First-principles data

HfAsO4F (space group C2/m) was studied in r2SCAN, where its electron DOS effective mass equals 1.7 m_e, its Nc at 300 K equals 5.4e+19 cm^-3, its energy separation to the next conduction band equals 0.35 eV, its hole effective mass equals 7.1 m_e, its DOS effective mass m*_DOS (holes) equals 16 m_e and its effective density of states in the valence band at 300 K equals 1.6e+21 cm^-3. Be9Sb2SiTe8 (space group P-4m2) (temperature: 300) was studied in r2SCAN+rVV10, where its lattice thermal conductivity along the c axis at 300 K (BTE, r2SCAN) equals 35.76 W/m-K and its increase in lattice thermal conductivity on isotopic purification at 300 K (dispersion-corrected r2SCAN) equals 62.2 %.